We ran hybrid DFT (HSE06) on interstitial H in SnGeO4 (I41md) and found that its (1+/0) defect level above the top of the valence band is 3.04 eV and its (1+/0) defect level below the bottom of the conduction band is 0.01 eV.

We ran DD-RSH-CAM on antisite aluminum on the silicon sublattice (AlSi) in andalusite (Al2O5Si) and found that its (1+/0) defect level above the top of the valence band is 2.73 eV, its (1+/0) defect level below the bottom of the conduction band is 6.66 eV, its (0/1-) defect level above the top of the valence band is 2.92 eV and its (0/1-) defect level below the bottom of the conduction band is 6.48 eV.